## orthorhombic perovskite KMnF3 in Pnma
r²SCAN+U results
magnetization M: 0.00 μB/atom

## ZrPdZn2 in Cmcm
r2SCAN results
Bader partial charge averaged over Zr sites: 1.56 e
Bader partial charge averaged over Pd sites: -1.20 e
Bader partial charge averaged over Zn sites: -0.18 e

## Y10IrAl3 in P6_3/mmc
r2SCAN results
volume: 27.7 Å^3/atom

## La3IrSi3 in C2/m
HSE06 results
theoretical bandgap energy: 0.00 eV